First-principles data

Os3Re (space group P6_3/mmc), (30-31) face
functional: r²SCAN
specific surface energy: 3.83 J/m2